Computed values

According to r²SCAN, Hg3Be4S3Te4 in R3m has a unit cell volume (hexagonal axes) of 1007 Å³, a number of atoms in the cell of 42 and a volume per atom of 23.99 Å³.
According to GGA-PBE, Sc2GaAlO6 in R3 has a volume of the unit cell (hexagonal axes) of 319.6 Å³ and a number of formula units Z of 3.
According to r²SCAN, Mg2Rh5ZnB2 in P4/mbm has a cell volume V (Z = 2) of 253.0 Å³ and a volume per atom of 12.65 Å³.
According to r²SCAN, Pt3Al in Pm-3m has a volume of the unit cell (Z = 1) of 58.84 Å³ and a volume per atom of 14.71 Å³.
At the r2SCAN+rVV10 level, In4AlAs5 in I-4 shows a volume of the unit cell of 537.9 Å³, a number of atoms in the cell of 20 and a volume per atom of 26.89 Å³.
According to r²SCAN, Sr2AgAu6Al in C2/m has a unit cell volume of 472.4 Å³ and a number of formula units Z of 2.
According to HSE, Ca4AlGa3O10 in Fmm2 has a volume of the conventional unit cell of 870.8 Å³ and a number of atoms in the cell of 72.
At the GGA-PBE level, Mg2CdZnO4 in Amm2 shows a cell volume (16 atoms) of 223.5 Å³.
At the r²SCAN level, Y3Pt2Hg3 in P-62m shows a volume of the conventional unit cell of 183.3 Å³, a number of formula units Z of 1 and a volume per atom of 22.91 Å³.
According to r²SCAN, LaPdGe2 in Cmcm has a volume of the conventional unit cell (Z = 4) of 338.5 Å³ and a volume per atom of 21.15 Å³.
At the GGA-PBEsol level, CoPt3Ni3 in Imm2 shows a unit-cell volume (Z = 2) of 176.4 Å³.
At the r²SCAN level, Al2CS in Pna21 shows a volume of the unit cell of 243.8 Å³ and a number of atoms in the cell of 16.
At the MEAM (force field) level, NiAl2 in Immm shows a conventional cell volume of 79.92 Å³ and a number of atoms in the cell of 6.
According to GGA-PBEsol, L10 PtFe in P4/mmm has a unit cell volume of 27.14 Å³ and a number of formula units Z of 1.
According to r²SCAN, rock-salt RbH in Fm-3m has a cell volume of 218.4 Å³, a number of formula units Z of 4 and a volume per atom of 27.30 Å³.
At the HSE level, LaRh2NiB in P4/mmm shows a conventional cell volume of 73.34 Å³ and a number of formula units Z of 1.
At the optB88-vdW level, ZrV2N3 in P-3m1 shows a unit cell volume of 59.56 Å³ and a number of formula units Z of 1.
According to rVV10, 211 MAX phase V2AlC has a conventional cell volume (8 atoms) of 96.95 Å³.
According to r²SCAN, TiNb3O6 in R-3 has a cell volume (hexagonal axes, Z = 6) of 784.2 Å³ and a volume per atom of 13.07 Å³.
According to HSE, Sc3C2 in P-3m1 has a volume of the conventional unit cell (5 atoms) of 83.54 Å³ and a volume per atom of 16.71 Å³.
According to GGA-PBE, GeSiO4 in Cmmm has a conventional cell volume of 107.1 Å³ and a number of formula units Z of 2.
According to r2SCAN+D3(BJ)-ATM, In2B2PAs3 in Cm has a volume of the unit cell (Z = 2) of 311.8 Å³.
According to PBE+D3(BJ), Hf2SSe2Te in P3m1 has a unit cell volume (6 atoms) of 147.7 Å³ and a volume per atom of 24.62 Å³.
According to PET-OMat-S+D3(BJ) (machine-learned potential), IrP2 in P21/c has a cell volume (12 atoms) of 180.5 Å³.
At the WC level, BaCaS2 in P63/mmc shows a unit cell volume (8 atoms) of 213.2 Å³.
At the r²SCAN level, Sc3In3Sn4 in Cmmm shows a conventional cell volume of 466.6 Å³, a number of formula units Z of 2 and a volume per atom of 23.33 Å³.
At the r2SCAN+rVV10 level, Na3GdBr6 in P21/c shows a unit cell volume of 578.8 Å³ and a number of formula units Z of 2.
At the MACE-MPA-0 (machine-learned potential) level, Hf2SC MAX phase in P63/mmc shows a unit cell volume (8 atoms) of 119.0 Å³.
According to r2SCAN+SOC, Ag4SnBi in P4/mmm has a volume of the unit cell of 125.9 Å³ and a number of formula units Z of 1.
At the GGA-PBEsol level, VMnB in Fmmm shows a unit-cell volume (Z = 8) of 224.0 Å³.
At the GGA-PBEsol level, CrRhPd6 in P4/mmm (remark: doubtful) shows a cell volume V (8 atoms) of 113.8 Å³.
According to GGA-PBEsol, V4Rh in C2/m has a unit-cell volume (10 atoms) of 129.6 Å³.